Simulation summary

In1 S6 Zr3 [P2₁/m, no. 11] by r²SCAN -> mean Bader basin volume (In) 23.5 Å³, mean Bader basin volume (Zr) 13.1 Å³, mean Bader basin volume (S) 25.6 Å³
Al2 Ni1 Zr1 [Cmcm, no. 63] by r²SCAN -> mean Bader basin volume (Zr) 15.3 Å³, mean Bader basin volume (Ni) 24.6 Å³, mean Bader basin volume (Al) 11.3 Å³
In2 Ir2 Ru1 Sn1 Y3 [Amm2, no. 38] by r²SCAN -> mean Bader basin volume (Y) 15.1 Å³, mean Bader basin volume (Ru) 22.7 Å³, mean Bader basin volume (Ir) 28.8 Å³, mean Bader basin volume (In) 21.4 Å³, mean Bader basin volume (Sn) 22.0 Å³
Ac2BiH3 [C2/m] by r²SCAN -> mean Bader basin volume (Ac) 26.2 Å³, mean Bader basin volume (Bi) 46.5 Å³, mean Bader basin volume (H) 10.5 Å³
Au3 Cu1 Ga1 [P-1, no. 2] by r²SCAN -> mean Bader basin volume (Cu) 11.3 Å³, mean Bader basin volume (Au) 18.7 Å³, mean Bader basin volume (Ga) 11.9 Å³
La2ScHfPt2 [Ibam] by r²SCAN -> mean Bader basin volume (La) 26.2 Å³, mean Bader basin volume (Sc) 11.8 Å³, mean Bader basin volume (Hf) 15.6 Å³, mean Bader basin volume (Pt) 35.6 Å³
C₁₁H₂₃FeN₂SSi₂ [P-1, no. 2] by r²SCAN+rVV10 -> mean Bader basin volume (N) 15.9 Å³, mean Bader basin volume (H) 6.8 Å³, mean Bader basin volume (Fe) 11.3 Å³, mean Bader basin volume (Si) 4.2 Å³, mean Bader basin volume (C) 12.6 Å³, mean Bader basin volume (S) 32.3 Å³
C₁₆H₁₀F₆N₂O₂Pd [P-1, no. 2] by r²SCAN+rVV10 -> mean Bader basin volume (N) 12.1 Å³, mean Bader basin volume (H) 6.2 Å³, mean Bader basin volume (Pd) 16.9 Å³, mean Bader basin volume (C) 9.2 Å³, mean Bader basin volume (O) 13.6 Å³, mean Bader basin volume (F) 15.4 Å³
Rh₂(SO₄)₃ (rhodium sulfate) [R-3, no. 148] by r²SCAN -> mean Bader basin volume (Rh) 11.9 Å³, mean Bader basin volume (S) 3.5 Å³, mean Bader basin volume (O) 14.1 Å³
Ac1 Br6 K1 Sn1 [P4₂nm, no. 102] by r²SCAN+rVV10 -> mean Bader basin volume (K) 21.4 Å³, mean Bader basin volume (Ac) 26.1 Å³, mean Bader basin volume (Sn) 23.7 Å³, mean Bader basin volume (Br) 44.8 Å³
C₉H₉FN₂O [P-1, no. 2] by r²SCAN+rVV10 -> mean Bader basin volume (C) 9.5 Å³, mean Bader basin volume (H) 5.9 Å³, mean Bader basin volume (O) 17.3 Å³, mean Bader basin volume (N) 13.1 Å³, mean Bader basin volume (F) 14.4 Å³
Er1 K2 Te4 Tm1 [P2/m, no. 10] by r²SCAN+rVV10 -> mean Bader basin volume (K) 22.1 Å³, mean Bader basin volume (Er) 17.0 Å³, mean Bader basin volume (Tm) 16.7 Å³, mean Bader basin volume (Te) 48.8 Å³
Ba2 Ga1 P1 Pd6 [R-3m, no. 166] by r²SCAN -> mean Bader basin volume (Ba) 26.1 Å³, mean Bader basin volume (Pd) 21.3 Å³, mean Bader basin volume (Ga) 15.3 Å³, mean Bader basin volume (P) 15.7 Å³
Ag3 In1 Sb4 Sr2 [P-4m2, no. 115] by r²SCAN+rVV10 -> mean Bader basin volume (Sr) 21.9 Å³, mean Bader basin volume (Ag) 23.5 Å³, mean Bader basin volume (In) 25.8 Å³, mean Bader basin volume (Sb) 33.2 Å³
K2Pt(CO3)2 [C2/m] by r²SCAN -> mean Bader basin volume (K) 19.5 Å³, mean Bader basin volume (Pt) 21.7 Å³, mean Bader basin volume (C) 3.0 Å³, mean Bader basin volume (O) 14.8 Å³
C₁₂H₁₀HgSe₂ [P2₁/c, no. 14] by r²SCAN+rVV10 -> mean Bader basin volume (Hg) 28.3 Å³, mean Bader basin volume (C) 11.0 Å³, mean Bader basin volume (H) 6.3 Å³, mean Bader basin volume (Se) 31.2 Å³
Pd5ZnSb [P4/mmm] by r²SCAN -> mean Bader basin volume (Pd) 17.1 Å³, mean Bader basin volume (Zn) 11.5 Å³, mean Bader basin volume (Sb) 18.1 Å³
Ac1 O6 Sc1 W1 [P-31c, no. 163] by r²SCAN -> mean Bader basin volume (Sc) 8.3 Å³, mean Bader basin volume (Ac) 22.7 Å³, mean Bader basin volume (W) 8.6 Å³, mean Bader basin volume (O) 15.2 Å³
Fr2CdSe2 [Ibam] by r²SCAN+rVV10 -> mean Bader basin volume (Fr) 45.6 Å³, mean Bader basin volume (Cd) 19.9 Å³, mean Bader basin volume (Se) 42.3 Å³
MgZr2Se4 [P2/m] by r²SCAN -> mean Bader basin volume (Mg) 5.9 Å³, mean Bader basin volume (Zr) 14.3 Å³, mean Bader basin volume (Se) 31.4 Å³
Cl6 Ga1 Tl1 U1 [P-31c, no. 163] by r²SCAN+U -> mean Bader basin volume (Tl) 34.4 Å³, mean Bader basin volume (Ga) 24.4 Å³, mean Bader basin volume (U) 19.2 Å³, mean Bader basin volume (Cl) 35.7 Å³
Cu4 Hf1 Mn1 [F-43m, no. 216] by r²SCAN -> mean Bader basin volume (Hf) 14.2 Å³, mean Bader basin volume (Mn) 13.6 Å³, mean Bader basin volume (Cu) 13.5 Å³
Cr1 In2 S6 Zr2 [C2/m, no. 12] by r²SCAN -> mean Bader basin volume (In) 27.6 Å³, mean Bader basin volume (Cr) 11.2 Å³, mean Bader basin volume (Zr) 12.5 Å³, mean Bader basin volume (S) 27.5 Å³
Am1 O6 Sb1 Sr2 [P2₁/c, no. 14] by r²SCAN -> mean Bader basin volume (Sr) 16.8 Å³, mean Bader basin volume (Am) 17.2 Å³, mean Bader basin volume (Sb) 9.0 Å³, mean Bader basin volume (O) 14.5 Å³